Simulation summary

GaAgGeSe4 (I-4); r2SCAN+rVV10; cell volume V 347.8 Å³; number of formula units Z 2